DFT results

crystalline Hf3MoC4/a-ZrO2, with 4.5 O/nm² at the interface by r2SCAN with HSE06 band edges (remark: a learned potential made the glass; doubtful) → Schottky barrier to the valence band 4.256 eV
largely disordered BeIr/a-HfO2, with 4.5 O/nm² at the interface by r2SCAN with HSE06 band edges (remark: a learned potential made the glass; doubtful) → Schottky barrier to the valence band 3.332 eV
largely disordered VZr/a-HfO2, with 7 O/nm² at the interface by r2SCAN with HSE06 band edges (remark: a learned potential made the glass; doubtful) → Schottky barrier to the valence band 4.418 eV
RuSn on amorphous Al2O3 by r2SCAN with HSE06 band edges (remark: a learned potential made the glass; doubtful) → Schottky barrier to the valence band 3.999 eV
a-Hf0.9Si0.1O2 gate dielectric on GaN by r2SCAN with hybrid band edges (remark: a learned potential made the glass) → valence band offset (VBO, barrier for holes from the semiconductor into the insulator) 1.184 eV
NbPt/a-HfO2 by r2SCAN with HSE06 band edges (remark: a learned potential made the glass; doubtful) → Schottky barrier to the valence band 3.817 eV
crystalline TaZrC2 on amorphous Al2O3 with 7 O/nm² between them by r2SCAN with HSE06 band edges (remark: a learned potential made the glass; doubtful) → Schottky barrier to the valence band 3.771 eV
crystalline W3TaC4/a-HfO2 by r2SCAN with HSE06 band edges (remark: a learned potential made the glass; doubtful) → Schottky barrier to the valence band 3.902 eV
a-Zn0.9Mg0.1O gate dielectric on GaN by r2SCAN with hybrid band edges (remark: a learned potential made the glass) → valence band offset (VBO, barrier for holes from the semiconductor into the insulator) 0.358 eV
a-Lu2Ti2O7 gate dielectric on GaN by r2SCAN with hybrid band edges (remark: a learned potential made the glass) → valence band offset (VBO, barrier for holes from the semiconductor into the insulator) 0.97 eV
Fe3Ti/a-ZrO2 by r2SCAN with HSE06 band edges (remark: a learned potential made the glass; doubtful) → Schottky barrier to the valence band 3.92 eV
Co3Zr/a-SiO2 by r2SCAN with HSE06 band edges (remark: a learned potential made the glass; doubtful) → Schottky barrier to the valence band 5.348 eV
Sc3Mo/a-SiO2 by r2SCAN with HSE06 band edges (remark: a learned potential made the glass; doubtful) → Schottky barrier to the valence band 5.975 eV
GaTi/a-Al2O3 by r2SCAN with HSE06 band edges (remark: a learned potential made the glass; doubtful) → Schottky barrier to the valence band 4.323 eV
crystalline V3YN4/a-HfO2 by r2SCAN with HSE06 band edges (remark: a learned potential made the glass; doubtful) → Schottky barrier to the valence band 4.252 eV
a-Sn0.8Hf0.2O2 gate dielectric on 4H-SiC by r2SCAN with hybrid band edges (remark: a learned potential made the glass) → valence band offset (VBO, barrier for holes from the semiconductor into the insulator) 2.307 eV
Be on amorphous HfO2 by r2SCAN with HSE06 band edges (remark: a learned potential made the glass; doubtful) → Schottky barrier to the valence band 4.365 eV
crystalline ReTa/a-HfO2 by r2SCAN with HSE06 band edges (remark: a learned potential made the glass; doubtful) → Schottky barrier to the valence band 3.915 eV
PbTc/a-ZrO2 by r2SCAN with HSE06 band edges (remark: a learned potential made the glass; doubtful) → Schottky barrier to the valence band 3.84 eV
a-Ba0.7Mg0.3O gate dielectric on 4H-SiC by r2SCAN with hybrid band edges (remark: a learned potential made the glass) → valence band offset (VBO, barrier for holes from the semiconductor into the insulator) 0.894 eV
crystalline Ta3W/a-ZrO2, with 2 O/nm² at the interface by r2SCAN with HSE06 band edges (remark: a learned potential made the glass; doubtful) → Schottky barrier to the valence band 4.036 eV
amorphous Zr1O1.71N0.19 on 4H-SiC by r2SCAN with hybrid band edges (remark: a learned potential made the glass) → valence band offset (VBO, barrier for holes from the semiconductor into the insulator) 1.59 eV
a-Ge0.6Ti0.4O2 gate dielectric on GaN by r2SCAN with hybrid band edges (remark: a learned potential made the glass) → valence band offset (VBO, barrier for holes from the semiconductor into the insulator) 1.948 eV
Im-3m Cr(100) on Pbca PdSe2(001) by r2SCAN+rVV10 with HSE06 band edges (remark: this method failed a lab check: a barrier's change between two metals on one substrate) → Schottky barrier to the valence band 0.21 eV